compound, space group, method, remark, result
orthorhombic TaAsO4, Pnna, r2SCAN, -, energy spacing of the two uppermost valence bands 0.00 eV
orthorhombic RbGe2SiP3, Pmc21, r2SCAN+rVV10, -, zz component of the Rb electric-field-gradient tensor in its principal axis system -6.48 ×10²¹ V/m²; Rb-site field-gradient asymmetry parameter 0.97; Rb quadrupolar coupling magnitude 20.9 MHz; highest Rb NQR frequency 12.0 MHz; zz component of the Si electric-field-gradient tensor in its principal axis system -2.84 ×10²¹ V/m²; Si-site field-gradient asymmetry parameter 0.01
Rh2CrGe, I4/mmm, r2SCAN, -, zz component of the Rh electric-field-gradient tensor in its principal axis system 2.44 ×10²¹ V/m²; Rh-site field-gradient asymmetry parameter 0.00; zz component of the Cr electric-field-gradient tensor in its principal axis system -0.58 ×10²¹ V/m²; Cr-site field-gradient asymmetry parameter 0.00; Cr quadrupolar coupling magnitude 2.10 MHz; highest Cr NQR frequency 1.05 MHz
monoclinic Cu2TiO4, C2/c, r2SCAN, -, maximum local magnetic moment 0.58 μB; volume magnetization μ0M 0.00 T; energy change from FM to the most stable non-FM ordering -76 meV per magnetic atom
monoclinic CaMnInCl5, C2/c, r2SCAN+U+rVV10, -, hull distance 63 meV per atom; mass density 2.77 g/cc
tetragonal Y3Zn2Al, P4/mmm, GAM, without LO-TO splitting, ω_max(Γ) 274 cm^-1
triclinic Zn(AsF6)2, P-1, r2SCAN+rVV10, -, vibrational Helmholtz free energy at 50 K 64 meV per atom; vibrational Helmholtz free energy at 100 K 62 meV per atom; vibrational Helmholtz free energy at 200 K 51 meV per atom; vibrational Helmholtz free energy at 298 K 32 meV per atom; vibrational Helmholtz free energy at 600 K -61 meV per atom; vibrational Helmholtz free energy at 1000 K -240 meV per atom
tetragonal Y2Ni3CuSi4, P-4m2, r2SCAN, -, Y 4d orbital occupancy per atom 2.3; centroid of the occupied Y 4d PDOS (EF = 0) -2.89 eV; Ni 3d orbital occupancy per atom 8.9; centroid of the occupied Ni 3d PDOS (EF = 0) -2.44 eV; Cu 3d orbital occupancy per atom 9.7; centroid of the occupied Cu 3d PDOS (EF = 0) -3.81 eV